At the r²SCAN level, tetragonal ordered Hf1.5Ti0.5Pd [P4mm] shows a unit cell volume (6 atoms) of 110.8 Å³.